[LDA] GaSc2Al3N6 (space group P3m1): conventional cell volume = 110.8 Å³, number of formula units Z = 1
[PET-OMat-S (machine-learned potential)] intermetallic Y2MnFePb2 (space group P-4m2): unit cell volume (Z = 1) = 141.7 Å³, volume per atom = 23.62 Å³
[PET-OMat-S (machine-learned potential)] intermetallic Ru5Rh (space group C2/m): volume of the unit cell (Z = 2) = 166.2 Å³
[r²SCAN] intermetallic MoAgCu2 (space group Pmm2): volume of the conventional unit cell = 56.50 Å³, number of atoms in the cell = 4
[PET-MAD-S 1.6 (machine-learned potential)] CdGa2Se2Te2 (space group C2): volume of the conventional unit cell (Z = 2) = 411.3 Å³
[PBE] Zr2CO (space group Imma): conventional cell volume (Z = 8) = 405.1 Å³, volume per atom = 12.66 Å³
[PET-OMat-S (machine-learned potential)] LuNiC2 (space group Amm2): unit cell volume (Z = 2) = 92.16 Å³
[r²SCAN] rubidium bismuth oxide RbBiO2 (space group C2/c): unit cell volume = 341.9 Å³, number of atoms in the cell = 16
[HSE06] strontium palladium arsenide SrPdAs (space group Cmcm): cell volume = 285.3 Å³, number of formula units Z = 4
[SevenNet-l3i5 (machine-learned potential)] Sc2GaPAs2 (space group P-6m2): unit-cell volume = 148.7 Å³, number of formula units Z = 1, volume per atom = 24.78 Å³
[PBEsol] intermetallic MgSc2V2Cd (space group Cmmm): unit-cell volume = 223.5 Å³, number of formula units Z = 2
[r²SCAN] Ba2ZnIrO6 (space group Fm-3m): unit-cell volume (40 atoms) = 530.4 Å³
[r²SCAN] BaSi2 (space group P6/mmm): volume of the conventional unit cell = 75.54 Å³, number of atoms in the cell = 3
[r²SCAN] Zr3Ti2Zn (space group P4/mmm): cell volume = 119.8 Å³, number of atoms in the cell = 6
[PBEsol] GaAl2As2Sb (space group Pm): unit cell volume = 295.9 Å³, number of atoms in the cell = 12, volume per atom = 24.66 Å³
[PET-OMat-S (machine-learned potential)] intermetallic Ag2CoSn (space group P4/nmm): cell volume = 135.7 Å³, number of formula units Z = 2